Calculations on CrZnKO4F (No. 33) (temperature: 300) with Boltzmann equation in r2SCAN yield a r2SCAN Boltzmann-equation mean phonon linewidth relative to frequency at 300 K of 6.03 % and a coherence fraction κC/(κP + κC) at 300 K from r2SCAN BTE calculations of 61.70 %.
Calculations on LuMgCrO4 (Imma) (temperature: 300) with Boltzmann equation in r2SCAN yield a r2SCAN Boltzmann-equation mean phonon linewidth relative to frequency at 300 K of 1.12 % and a coherence fraction κC/(κP + κC) at 300 K from r2SCAN BTE calculations of 1.58 %.